1. Cu2CoZr3 (space group Cmmm): r2SCAN width of the hyperbolic region 0.00 eV, mean ε2 over 800–2500 nm (interband only, no Drude term) 33
2. Al3IrZr2 (space group R-3m): r2SCAN width of the hyperbolic region 0.00 eV, mean ε2 over 800–2500 nm (interband only, no Drude term) 40
3. Ga2AgMg (space group I4/mmm): r2SCAN width of the hyperbolic region 0.00 eV, mean ε2 over 800–2500 nm (interband only, no Drude term) 70
4. MgNb3Se6 (space group P6322): r2SCAN width of the hyperbolic region 0.06 eV, mean ε2 over 800–2500 nm (interband only, no Drude term) 0.11
5. SnPdTi2 (space group P4/mmm): r2SCAN width of the hyperbolic region 0.00 eV, mean ε2 over 800–2500 nm (interband only, no Drude term) 32
6. Al4Cu9La (space group I4/mcm): r2SCAN width of the hyperbolic region 0.00 eV, mean ε2 over 800–2500 nm (interband only, no Drude term) 47
7. SrCaAg4 (space group Imm2): r2SCAN width of the hyperbolic region 0.00 eV, mean ε2 over 800–2500 nm (interband only, no Drude term) 27
8. PdNa2P (space group Cmcm): r2SCAN width of the hyperbolic region 0.44 eV, mean ε2 over 800–2500 nm (interband only, no Drude term) 6.8